DFT results

r²SCAN predicts that Fe4Rh (I4/mmm) has an Im ε_inter at ħω = 3 eV of 19 and an Im ε_inter at ħω = 5 eV of 6.4. r2SCAN+rVV10 gives La6RhP2S3 (C2/m) an Im ε_inter at ħω = 0.5 eV of 41, an Im ε_inter at ħω = 0.75 eV of 25, an Im ε_inter at ħω = 1 eV of 15, an Im ε_inter at ħω = 1.25 eV of 8.0, an Im ε_inter at ħω = 1.5 eV of 3.4 and an Im ε_inter at ħω = 2 eV of 4.7. r²SCAN gives Au8GeSb2 (C2/m) an Im ε_inter at ħω = 0.5 eV of 140, an Im ε_inter at ħω = 0.75 eV of 99, an Im ε_inter at ħω = 1 eV of 68, an Im ε_inter at ħω = 1.25 eV of 49, an Im ε_inter at ħω = 1.5 eV of 33 and an Im ε_inter at ħω = 2 eV of 20. r²SCAN predicts that Ru2InSn (Fm-3m) has an Im ε_inter at ħω = 0.5 eV of 16, an Im ε_inter at ħω = 0.75 eV of 5.9, an Im ε_inter at ħω = 1 eV of 3.8, an Im ε_inter at ħω = 1.25 eV of 4.8, an Im ε_inter at ħω = 1.5 eV of 7.9 and an Im ε_inter at ħω = 2 eV of 20. r²SCAN gives Y6RhP2S3 (C2/m) an Im ε_inter at ħω = 3 eV of 7.0 and an Im ε_inter at ħω = 5 eV of 7.5. r²SCAN gives Ag3Zn3In (P63/m) an Im ε_inter at ħω = 3 eV of 12 and an Im ε_inter at ħω = 5 eV of 2.6. r²SCAN gives CeTcAsN (P4/nmm) an Im ε_inter at ħω = 0.5 eV of 19, an Im ε_inter at ħω = 0.75 eV of 19, an Im ε_inter at ħω = 1 eV of 21, an Im ε_inter at ħω = 1.25 eV of 22, an Im ε_inter at ħω = 1.5 eV of 15 and an Im ε_inter at ħω = 2 eV of 16. r²SCAN predicts that CaAu5In2 (Immm) has an Im ε_inter at ħω = 0.5 eV of 111, an Im ε_inter at ħω = 0.75 eV of 72, an Im ε_inter at ħω = 1 eV of 44, an Im ε_inter at ħω = 1.25 eV of 28, an Im ε_inter at ħω = 1.5 eV of 23 and an Im ε_inter at ħω = 2 eV of 14. r²SCAN predicts that SrRh2Sn2 (I4/mmm) has an Im ε_inter at ħω = 3 eV of 11 and an Im ε_inter at ħω = 5 eV of 5.4. r2SCAN+U predicts that Ba2FeInO6 (P4/mmm) has an Im ε_inter at ħω = 0.5 eV of 12, an Im ε_inter at ħω = 0.75 eV of 6.0, an Im ε_inter at ħω = 1 eV of 4.3, an Im ε_inter at ħω = 1.25 eV of 3.0, an Im ε_inter at ħω = 1.5 eV of 2.5 and an Im ε_inter at ħω = 2 eV of 3.6. r²SCAN gives VNi4Pt (F-43m) an Im ε_inter at ħω = 3 eV of 16 and an Im ε_inter at ħω = 5 eV of 6.2. r²SCAN predicts that Sc6Ni16Ga7 (Fm-3m) has an Im ε_inter at ħω = 0.5 eV of 105, an Im ε_inter at ħω = 0.75 eV of 47, an Im ε_inter at ħω = 1 eV of 25, an Im ε_inter at ħω = 1.25 eV of 26, an Im ε_inter at ħω = 1.5 eV of 26 and an Im ε_inter at ħω = 2 eV of 16. r²SCAN gives CaY2Zn4Si4 (Immm) an Im ε_inter at ħω = 0.5 eV of 23, an Im ε_inter at ħω = 0.75 eV of 22, an Im ε_inter at ħω = 1 eV of 17, an Im ε_inter at ħω = 1.25 eV of 19, an Im ε_inter at ħω = 1.5 eV of 21 and an Im ε_inter at ħω = 2 eV of 18. r²SCAN predicts that LaNi4Pt (Cmmm) has an Im ε_inter at ħω = 3 eV of 13 and an Im ε_inter at ħω = 5 eV of 7.0. r²SCAN gives Ce2N2H (P-3m1) an Im ε_inter at ħω = 0.5 eV of 5.6, an Im ε_inter at ħω = 0.75 eV of 2.4, an Im ε_inter at ħω = 1 eV of 1.0, an Im ε_inter at ħω = 1.25 eV of 1.4, an Im ε_inter at ħω = 1.5 eV of 0.90 and an Im ε_inter at ħω = 2 eV of 2.5. r²SCAN predicts that Ti2PtCu (I4/mmm) has an Im ε_inter at ħω = 0.5 eV of 88, an Im ε_inter at ħω = 0.75 eV of 40, an Im ε_inter at ħω = 1 eV of 34, an Im ε_inter at ħω = 1.25 eV of 27, an Im ε_inter at ħω = 1.5 eV of 20 and an Im ε_inter at ħω = 2 eV of 14.